Calculated properties

formula & symmetry & theory & result \\
\hline
tetragonal Ag$_4$Cu$_4$Pt & #139 & EAM (force field) & unit cell volume 263.9 Å³; number of formula units Z 2 \\
cubic NiP$_4$Rh$_3$Ru$_4$ & #215 & GGA-PBEsol & unit cell volume (Z = 1) 162.1 Å³ \\